Q: What does r²SCAN give for calcium ruthenium trioxide (Cmcm, no. 63) (at T = 300 K)?
A: The median phonon group velocity (heat-carrying modes, κ_max direction) is 3.1 km s⁻¹ and the median lifetime of phonons carrying heat along the best-conducting direction is 5.4 ps.

Q: What does r²SCAN+rVV10 give for PdGeO4 (C2/m) (at 600 K)?
A: The median phonon group velocity (heat-carrying modes, κ_max direction) is 4.0 km s⁻¹ and the median lifetime of phonons carrying heat along the best-conducting direction is 7.9 ps.

Q: What does r²SCAN give for sodium iron arsenide (P4/nmm, no. 129) (at T = 300 K)?
A: The median phonon group velocity (heat-carrying modes, κ_max direction) is 1.7 km s⁻¹ and the median lifetime of phonons carrying heat along the best-conducting direction is 7.9 ps.

Q: What does r²SCAN give for Li₂Ag₃PuO₆ (C2/m, no. 12) (at T = 300 K)?
A: The median phonon group velocity (heat-carrying modes, κ_max direction) is 3.9 km s⁻¹ and the median lifetime of phonons carrying heat along the best-conducting direction is 17 ps.